DFT results

formula & symmetry & case & method & result \\
\hline
Sc2Se2O6ClF & Pm & - & r²SCAN & density 3.294 g/cc; mean nearest-neighbour distance 1.827 angstrom; lattice constant a 4.927 angstrom; cell parameter along the b axis 6.613 angstrom; lattice constant c 6.216 angstrom; conventional-cell β 97.50 degrees \\
pyrite-type FeF2 & - & neutral fluorine vacancy, 24-atom cell & r²SCAN & total spin moment per cell 31 Bohr magnetons; largest atomic spin magnetic moment 3.708 Bohr magnetons \\
Zr-Co-Ir compound Zr3Co8Ir & R3m & - & r²SCAN & Zr 4d orbital occupancy per atom 3.2; centroid of the occupied Zr 4d PDOS (EF = 0) -2.74 eV; Co 3d orbital occupancy per atom 7.8; centroid of the occupied Co 3d PDOS (EF = 0) -2.68 eV; Ir 5d orbital occupancy per atom 8.1; centroid of the occupied Ir 5d PDOS (EF = 0) -2.87 eV \\
SrAuTeO6 & C2 & - & r²SCAN & electron density-of-states effective mass 12 mₑ; effective conduction band density of states (300 K) 1e+21 per cm³; gap to the next-higher conduction band in the same spin channel 0.41 eV; mh 23 mₑ; mh* (DOS) 13 mₑ; Nv at room temperature 1.2e+21 per cm³ \\
sodium neptunium fluoride (Na3NpF7) & Cm & - & r²SCAN+U & mean atomic volume 15.0 A^3/atom \\
copper iron gold oxide (CuFeAu2O6) & C2/c & - & r²SCAN+U & elastic constant C46 0.8 GPa \\
niobium vanadium oxide (Nb3VO10) & Pm & - & rev-vdW-DF2 & alloy formation enthalpy from the P21/m parent compounds V2O5 and Nb2O5 26.37 meV per atom \\
RbCmCl4 & P-1 & - & r²SCAN+rVV10 & energy above the hull (EAH) 22 meV per atom; cohesive energy 4.24 eV/atom; density 4.54 g/cc; net magnetic moment 0.00 μB per formula unit; formation energy with SOC -2.523 eV/atom \\
Y2CrSbO7 & Imma & - & r²SCAN+U & mean phonon frequency ⟨ω⟩ for Y atoms 172 cm⁻¹; mean phonon frequency ⟨ω⟩ for Cr atoms 311 cm⁻¹; mean phonon frequency ⟨ω⟩ for Sb atoms 254 cm⁻¹; mean phonon frequency ⟨ω⟩ for O atoms 454 cm⁻¹ \\
hafnium sulfide (HfS2) & R-3m & - & HSE06 with spin–orbit coupling & S (undoped, τ ∝ 1/DOS, 900 K) -508 uV/K \\
Sn0.738Si0.262O2 & P42/mnm & random-alloy phase & r²SCAN & mean nearest-neighbour Sn–O distance 2.05 angstrom; mean nearest-neighbour Si–O distance 1.84 angstrom \\
stannite Cu2CdGeSe4 & I-42m & (101) face, terminated by a half-occupied layer of Cd over Se, from the bulk band edges & HSE & E_vac − E_CBM 4.54 eV \\